First-principles data

[r2SCAN+rVV10] W(110) on BeO(10−10) (wurtzite structure): equilibrium interfacial distance d0 = 2.26 angstrom
[r2SCAN+rVV10] iron(110) on a rhombohedral trifluoride-type aluminum fluoride (11−20) substrate: equilibrium interfacial distance d0 = 2.11 angstrom